Simulation summary

With rev-vdW-DF2, we obtain for gallium(III) sulfide [R3m] a unit cell volume (hexagonal axes) of 304.8 Å³, a number of formula units Z of 3 and a volume per atom of 20.32 Å³.
With r2SCAN, we obtain for NdOs2 [P63/mmc] a unit cell volume (12 atoms) of 224.8 Å³.
Calculations on TaMo6Cr [Cm] with r2SCAN yield a unit cell volume (Z = 6) of 739.8 Å³ and a volume per atom of 15.41 Å³.
With HSE06, we obtain for Cu2AuSn2 [P3m1] a unit cell volume of 94.05 Å³, a number of formula units Z of 1 and a volume per atom of 18.81 Å³.